| Compound | Symmetry | Case | Theory | Remark | max. atomic spin moment ms [μ_B] |
|---|---|---|---|---|---|
| trigonal NiTa2S4 | P-3m1 | two-dimensional structure, layer count 2 | r2SCAN+rVV10 | doubtful: differences from other cells or methods may come from unequal k-meshes, smearings or other settings | 0.927 |